Calculated properties

DFT (r2SCAN) gives orthorhombic Lu2Fe2Ga intermetallic (Immm) a total magnetic moment of 0.00 μB/formula unit.
DFT (r2SCAN) predicts that tetragonal AcZrN2 (actinium zirconium nitride) (P4/nmm) has a total magnetic moment of 0.00 μB/formula unit.
DFT (r2SCAN) gives hexagonal B1 Be1 F1 O2 (P-6m2) a total magnetic moment of 0.00 μB/formula unit.
DFT (r2SCAN) predicts that orthorhombic Nb4B (niobium boride) (Pmmm) has a total magnetic moment of 0.00 μB/formula unit.
DFT (r2SCAN) gives orthorhombic LiTiNbO5 (lithium titanium niobium oxide) (Cmc2_1) a total magnetic moment of 0.00 μB/formula unit.
DFT (r2SCAN) gives hexagonal Ba7 Br1 Cl1 F12 (P-6) a total magnetic moment of 0.00 μB/formula unit.
DFT (PBEsol) gives half-Heusler MgCuBi (F-43m) a total magnetic moment of 0.00 μB/formula unit.
revTPSS gives cubic Ni2TiAl intermetallic (Fm-3m) a total magnetic moment of 0.00 μB/formula unit.
r2SCAN+rVV10 predicts that orthorhombic KLi2As (potassium lithium arsenide) (Pmmn) has a total magnetic moment of 0.00 μB/formula unit.
PBE+U gives K2NiGe2O6 (C2221) (remark: another spin order may be lower) a total magnetic moment of 2.00 μB/formula unit.
DFT-LDA gives tetragonal NbCr2RuN2 (niobium chromium ruthenium nitride) (P4mm) a total magnetic moment of 0.00 μB/formula unit.
r2SCAN+rVV10 predicts that triclinic PbBr4 (lead bromide) (P-1) has a total magnetic moment of 0.00 μB/formula unit.
DFT (r2SCAN) predicts that cubic Er4Os7Ge6 (erbium osmium germanide) (Im-3m) (remark: 4f moments left out) has a total magnetic moment of 0.00 μB/formula unit.
revTPSS predicts that MgFeO4 (Pnc2) (remark: another spin order may be lower) has a total magnetic moment of 2.00 μB/formula unit.
DFT (r2SCAN) gives monoclinic Al2 O5 Si1 (C2/m) a total magnetic moment of 0.00 μB/formula unit.
DFT (r2SCAN) predicts that trigonal Y2Zn3P4 (yttrium zinc phosphide) (P3m1) has a total magnetic moment of 0.00 μB/formula unit.
DFT (r2SCAN) predicts that orthorhombic Sc5Re2C7 (scandium rhenium carbide) (Cmmm) has a total magnetic moment of 0.00 μB/formula unit.
DFT (PBE) gives monoclinic MnZnTe2 (manganese zinc telluride) (Cm) a total magnetic moment of 0.00 μB/formula unit.
DFT (r2SCAN) gives rhombohedral LiTaIr3 intermetallic (R-3m) a total magnetic moment of 0.00 μB/formula unit.
DFT (r2SCAN) predicts that monoclinic Rb6Au2O (rubidium gold oxide) (P2_1/c) has a total magnetic moment of 0.38 μB/formula unit.
r2SCAN+rVV10 predicts that Cs5Lu3Cr2S10 (C2/m) has a total magnetic moment of 0.00 μB/formula unit.
DFT (r2SCAN) predicts that monoclinic Tb3ScS6 (terbium scandium sulfide) (C2/m) (remark: 4f moments left out) has a total magnetic moment of 0.00 μB/formula unit.
r2SCAN+rVV10 predicts that monoclinic Ge1 Na2 Pu1 Te4 (P2/m) has a total magnetic moment of 0.00 μB/formula unit.
r2SCAN+rVV10 predicts that UZrC2 (R-3m) has a total magnetic moment of 0.00 μB/formula unit.
r2SCAN+U predicts that monoclinic Ba2CoRuO6 (barium cobalt ruthenium oxide) (C2/m) has a total magnetic moment of 0.00 μB/formula unit.
LAK predicts that hexagonal ErP2 (erbium phosphide) (P6/mmm) (remark: another spin order may be lower) has a total magnetic moment of 2.81 μB/formula unit.
DFT (r2SCAN) predicts that rhombohedral La2Zn9Al8 intermetallic (R-3m) has a total magnetic moment of 0.00 μB/formula unit.
DFT (r2SCAN) predicts that rhombohedral MnAl2As3 (manganese aluminum arsenide) (R3m) has a total magnetic moment of 4.00 μB/formula unit.
DFT (PBE) predicts that tetragonal Cs4LiTiO4 (cesium lithium titanium oxide) (I-4) has a total magnetic moment of 0.00 μB/formula unit.
r2SCAN+U predicts that monoclinic Ga2V4O13 (gallium vanadium oxide) (C2/m) has a total magnetic moment of 0.00 μB/formula unit.
DFT (PBEsol) predicts that orthorhombic UFeSe3 (uranium iron selenide) (Cmcm) (remark: other calculations of this phase find no net moment) has a total magnetic moment of 2.00 μB/formula unit.
DFT (r2SCAN) gives trigonal GdAgZnP2 (gadolinium silver zinc phosphide) (P3m1) a total magnetic moment of 0.00 μB/formula unit.